Within r2SCAN+U, tetragonal PbCrF₄ (space group I4/mcm, no. 140) is found to have a volume of the conventional unit cell of 366.0 Å³, a number of atoms in the cell of 24 and a volume per atom of 15.25 Å³. Within PBE, CuO (space group P42/mmc) is found to have a volume of the conventional unit cell (4 atoms) of 44.98 Å³. Within r²SCAN, Be4TeO7 (space group F-43m) is found to have a volume of the conventional unit cell (48 atoms) of 435.8 Å³ and a volume per atom of 9.080 Å³. Ge3As6S (space group P4/mmm) was studied in r2SCAN+rVV10, where its volume of the conventional unit cell equals 202.6 Å³, its number of formula units Z equals 1 and its volume per atom equals 20.26 Å³. Within PBEsol, orthorhombic NbRuCoAl (space group Pmmm, no. 47) is found to have a volume of the conventional unit cell of 54.52 Å³ and a number of atoms in the cell of 4. fcc Ir (space group Fm3̄m, no. 225) was studied in r²SCAN, where its volume of the conventional unit cell equals 56.91 Å³ and its number of atoms in the cell equals 4. orthorhombic Ga₃NAs₂ (space group Imm2, no. 44) was studied in PBEsol, where its volume of the conventional unit cell (Z = 2) equals 219.0 Å³. Within optB86b-vdW, orthorhombic Se (space group Pbam, no. 55) is found to have a volume of the conventional unit cell of 96.64 Å³, a number of atoms in the cell of 4 and a volume per atom of 24.16 Å³. trigonal SeS₂ (space group P3̄m1, no. 164) was studied in r2SCAN+rVV10, where its volume of the conventional unit cell (3 atoms) equals 63.39 Å³. orthorhombic Li₃AlAs₂ (space group Cmce, no. 64) was studied in r²SCAN, where its volume of the conventional unit cell (48 atoms) equals 860.6 Å³. Within PBEsol, Li12Bi3Sb (space group Pm-3m) is found to have a volume of the conventional unit cell of 288.3 Å³ and a number of formula units Z of 1. orthorhombic GaBNP (space group Pmc2₁, no. 26) was studied in PET-OMat-S (machine-learned potential), where its volume of the conventional unit cell (8 atoms) equals 95.69 Å³.